Calculated properties

According to r²SCAN, CaPd$_{4}$Si$_{2}$ [P4$_{2}$/mnm] has a G of 47 GPa and a Young's modulus of elasticity of 128 GPa.

According to HSE06, CsRb(ClO3)2 [C2/c] has a theoretical energy band gap of 7.3 eV.